First-principles data

At the r²SCAN+rVV10 level, Cs2NaEuBr6 (Fm-3m, No. 225) shows a net magnetization of 0.0 Bohr magnetons per atom.
According to r2SCAN meta-GGA, Cd2AsI (Pna2_1, No. 33) has a net magnetization of 0.0 Bohr magnetons per atom.
At the r2SCAN meta-GGA level, ZrMn12 (C2) shows a net magnetization of 0.0 Bohr magnetons per atom.
According to r2SCAN meta-GGA, B2 ScPd has a net magnetization of 0.0 Bohr magnetons per atom.
At the HSE12s level, MnIr2Al4 (R-3m, No. 166) shows a net magnetization of 0.5 Bohr magnetons per atom.
According to BEEF-vdW, SrMn2As2 (P-3m1, No. 164) (remark: in its own antiferromagnetic order) has a net magnetization of 0.0 Bohr magnetons per atom.
According to DFT (PBEsol), Mn2As (P4/nmm) has a net magnetization of 1.6 Bohr magnetons per atom.
According to r²SCAN+rVV10, Tl3Y2USe6 (C2/m) has a net magnetization of 0.0 Bohr magnetons per atom.
At the r2SCAN meta-GGA level, ZrFeCo (Imma, No. 74) shows a net magnetization of 0.9 Bohr magnetons per atom.
According to HSE12, the (110) surface of CrTiZrN3 (I4mm) (4.3 Å film) has a net magnetization of 0.5 Bohr magnetons per atom.
According to r2SCAN meta-GGA, WMnP (Pnma) has a net magnetization of 0.0 Bohr magnetons per atom.
At the r2SCAN meta-GGA level, B19 Ti2NiCu (Pmm2, No. 25) shows a net magnetization of 0.0 Bohr magnetons per atom.